We ran r2SCAN on HfCuSn (P6<sub>3</sub>mc, no. 186) and found that its energy of the highest-frequency phonon mode is 27 meV.

When Ti<sub>2</sub>InN MAX phase is calculated with r2SCAN, the energy of the highest-frequency phonon mode is 72 meV.

We ran r2SCAN on WNiP<sub>2</sub> (P6<sub>3</sub>/mmc, no. 194) and found that its energy of the highest-frequency phonon mode is 54 meV.

When Ti<sub>2</sub>AlN (R3m, no. 160) is calculated with r2SCAN, the energy of the highest-frequency phonon mode is 77 meV.

When La<sub>3</sub>V<sub>2</sub>N<sub>6</sub> (I4/mmm, no. 139) is calculated with r2SCAN, the energy of the highest-frequency phonon mode is 96 meV.

We ran r2SCAN on C15 TiCr<sub>2</sub> and found that its energy of the highest-frequency phonon mode is 51 meV.

When B11 TiCu is calculated with r2SCAN, the energy of the highest-frequency phonon mode is 40 meV.

We ran r2SCAN on pyrite-type PtBi2 (Pa-3) and found that its energy of the highest-frequency phonon mode is 18 meV.

We ran r2SCAN on Ni<sub>2</sub>Si (P-62m, no. 189) and found that its energy of the highest-frequency phonon mode is 53 meV.

We ran r2SCAN on SrHg<sub>3</sub> (P6<sub>3</sub>/mmc, no. 194) and found that its energy of the highest-frequency phonon mode is 14 meV.

When WGe2 (Pnma) is calculated with r2SCAN, the energy of the highest-frequency phonon mode is 36 meV.